* Ti2As in I4/mmm, #139: DFT-PBEsol unit cell volume (Z = 4) 186.1 Å³
* L12 AgPt3 in Pm-3m, #221: LAK unit cell volume (4 atoms) 66.49 Å³, volume per atom 16.62 Å³
* AlGaCuTa in Pmmm, #47: N12 unit cell volume 57.82 Å³, number of formula units Z 1, volume per atom 14.45 Å³
* NiZrSi2 in Pmn2_1, #31: MACE-MPA-0 (machine-learned potential) unit cell volume 114.3 Å³, number of formula units Z 2, volume per atom 14.28 Å³
* Mg2SeTe in P3m1, #156: AM05 unit cell volume 120.0 Å³, number of formula units Z 1
* PtK2As2 in Cmcm, #63: r2SCAN+rVV10 unit cell volume 545.8 Å³, number of formula units Z 4
* ThRhSn in F-43m: DFT (r2SCAN) unit cell volume 302.9 Å³, number of atoms in the cell 12, volume per atom 25.24 Å³
* Pb5S2Se3 in R3m, #160: DFT-PBEsol unit cell volume (hexagonal axes) 1049 Å³, number of atoms in the cell 30
* 2H-SiGe: PET-OMAD-S (machine-learned potential) unit cell volume 84.76 Å³, number of atoms in the cell 4
* GaZn2Ag in Imm2, #44: DFT (r2SCAN) unit cell volume (8 atoms) 125.3 Å³
* In2Hf in Cmcm, #63: DFT (r2SCAN) unit cell volume (Z = 4) 266.3 Å³
* chalcopyrite zinc germanium phosphide in I-42d, #122: SevenNet-0 (machine-learned potential) unit cell volume 328.1 Å³, number of atoms in the cell 16
* PtV6Si in Pm-3, #200: PET-OMat-S (machine-learned potential) unit cell volume (8 atoms) 107.4 Å³
* AuKSe in Cmcm, #63: hybrid DFT (HSE06) unit cell volume (12 atoms) 378.7 Å³
* CoAgBi6 in R-3: HISS+SOC unit cell volume (hexagonal axes, Z = 3) 680.3 Å³
* Ag2GaBSSe3 in P1: PBEsol+D3(BJ) unit cell volume (8 atoms) 158.1 Å³
* GeBi4Te7 in P-3m1: rev-vdW-DF2 unit cell volume (Z = 1) 402.9 Å³, volume per atom 33.57 Å³
* PtLa2P2 in P6_3/mmc, #194: DFT (r2SCAN) unit cell volume (10 atoms) 238.3 Å³, volume per atom 23.83 Å³
* AlZn3Hg2Rh3Ni2 in I4mm, #107: DFT (r2SCAN) unit cell volume (Z = 2) 312.2 Å³, volume per atom 14.19 Å³
* Ba2CdReO6 in Fm-3m: DFT (r2SCAN) unit cell volume (40 atoms) 584.9 Å³
* Mg2RbCsAs2 in P4mm, #99: vdW-DF3-opt1 unit cell volume (6 atoms) 173.8 Å³, volume per atom 28.96 Å³
* Fe2Se3S in Pmn2_1, #31: r2SCAN+rVV10 unit cell volume 186.5 Å³, number of atoms in the cell 12
* fcc copper: rVV10 unit cell volume 48.56 Å³, number of atoms in the cell 4, volume per atom 12.14 Å³
* Ga5IrLa in P4/mmm, #123: DFT-PBEsol unit cell volume 133.2 Å³, number of atoms in the cell 7, volume per atom 19.03 Å³